{"compound": "cubic La3GaC", "space_group": "Pm-3m, no. 221", "method": "optPBE-vdW", "unit-cell volume (Z = 1) [Å³]": 140.2}
{"compound": "tetragonal CsLi2TaS4", "space_group": "I-42m, no. 121", "method": "Hartree-Fock", "unit-cell volume (Z = 2) [Å³]": 472.4}
{"compound": "Sr2MgWO6", "space_group": "Fm-3m", "method": "PBE", "unit-cell volume [Å³]": 510.3, "number of formula units Z": 4}
{"compound": "cubic TaPtAl", "space_group": "F-43m, no. 216", "method": "PET-OMat-S (machine-learned potential)", "unit-cell volume [Å³]": 223.0, "number of atoms in the cell": 12}
{"compound": "orthorhombic SrY2Se4", "space_group": "Pnma, no. 62", "method": "HSE06", "unit-cell volume [Å³]": 778.7, "number of atoms in the cell": 28}
{"compound": "rhombohedral Ti3Co7B2", "space_group": "R-3m, no. 166", "method": "PBE", "unit-cell volume (hexagonal axes, Z = 3) [Å³]": 398.2}
{"compound": "cubic Tb7BiO12", "space_group": "Pa-3, no. 205", "method": "HSE06", "unit-cell volume [Å³]": 1232, "number of atoms in the cell": 80, "volume per atom [Å³]": 15.40}
{"compound": "cubic Ca6TiO8", "space_group": "Fm-3m, no. 225", "method": "r²SCANh", "unit-cell volume (Z = 4) [Å³]": 831.0, "volume per atom [Å³]": 13.85}